First-principles data

crystal & symmetry & system & functional & remark & result \\
\hline
YTlGeBr$_{6}$ & No. 149 & $\mathrm{Tl_{i}}^{×}$, 27-atom cell, from the pure elements & DFT-r2SCAN & - & energy of formation 1.5 eV \\
NiRuSbO6 & P-31c & - & r2SCAN+U & - & maximum sphere-projected spin moment 1.73 Bohr magnetons; relative energy of the lowest-lying non-altermagnetic spin structure (lowest altermagnet taken as zero) -26 meV per magnetic atom \\
LaMgN$_{3}$ & No. 2 & - & DFT-r2SCAN & - & bulk modulus B 86 GPa \\
Fe$_{2}$Rh & No. 164 & - & DFT-r2SCAN & - & volume per atom 13 A^3/atom \\
Ibam Ba2ZnSb2(010) on P63mc CdSe(11-20) & - & - & r2SCAN+rVV10 & - & interface separation energy 0.814 J/m2; closest atomic contact across the interface 2.92 Å; dipole potential step across the interface -2.43 eV \\
Fr$_{2}$MgH$_{4}$ & No. 139 & $\mathrm{H_{i}}^{×}$, 35-atom cell & DFT (LDA) & - & total magnetization of the cell 1 Bohr magnetons \\
BaCr2AsO10 & P-1 & - & DFT-r2SCAN & - & 11 component of the elastic stiffness tensor in Voigt notation 51.7 GPa; 12 component of the elastic stiffness tensor in Voigt notation 26.4 GPa; 13 component of the elastic stiffness tensor in Voigt notation 18.5 GPa; 22 component of the elastic stiffness tensor in Voigt notation 80.2 GPa; 23 component of the elastic stiffness tensor in Voigt notation 28.2 GPa; 33 component of the elastic stiffness tensor in Voigt notation 60.1 GPa \\
CaZnF$_{4}$ & No. 141 & - & DFT-r2SCAN & - & nearest-neighbour Zn–F distance 1.89 Å; nearest-neighbour Ca–F distance 2.28 Å \\
Fr$_{2}$MoCuI$_{6}$ & No. 225 & - & DFT-PBEsol & not the ground state & lowest zone-centre optic mode frequency (negative when imaginary) 16.16 cm^-1 \\
CaNiSiO$_{4}$·H$_{2}$O & No. 9 & - & r2SCAN+U & - & E above hull 44 meV atom⁻¹; density 3.27 g/cc \\
Y4Mg5Zr & P4/mmm & - & DFT-r2SCAN & - & partial DOS of Y 4d states at E$_{F}$ per eV and Y atom 1.33; partial DOS of Zr 4d states at E$_{F}$ per eV and Zr atom 0.88 \\
Zn$_{4}$B$_{6}$O$_{13}$ & No. 217 & - & DFT-r2SCAN & - & average phonon frequency of the Zn atoms 194 cm^-1; average phonon frequency of the B atoms 853 cm^-1; average phonon frequency of the O atoms 590 cm^-1 \\
Mg$_{2}$MnSbO$_{6}$ & No. 11 & - & r2SCAN+U & - & Néel temperature T$_{N}$ 22 K; mean-field transition temperature T$_{MF}$ 41 K; Weiss temperature 24 K; spin wave (SW) bandwidth W$_{SW}$ 9.0 meV; fastest spin-wave speed 1.4 km s⁻¹; minimum spin-wave velocity 0.32 km s⁻¹ \\
Ag$_{6}$SbF$_{12}$ & No. 148 & - & DFT-r2SCAN & - & net spin moment 0.1 μB per atom \\
La2SiO4Se & Pbcm & Mg on La's site, site 4d at 0.38 0.54 0.25, in the growth that favours it most & r2SCAN with HSE06 band edges & further charges may be stable & E$_{f}$(q = +1, E$_{F}$ = E$_{VBM}$) 0.76 eV; E$_{f}$(q = 0, E$_{F}$ = E$_{VBM}$) 1.33 eV; E$_{f}$(q = -1, E$_{F}$ = E$_{VBM}$) 2.13 eV \\
cubic LuMg(100) grown on CrB-type TaB(111) & - & - & r2SCAN+rVV10 & - & interface separation energy 3.55 J/m2; closest atomic contact across the interface 2.33 Å; V$_{CPD}$ -1.17 eV \\